First-principles data

* ZrRhNiCu (space group Pmmm): DFT-LDA cell volume V (4 atoms) 53.75 Å³
* Cd-Al compound Cd$_8$Al (space group I4/mmm): r2SCAN+rVV10 cell volume V (Z = 2) 373.5 Å³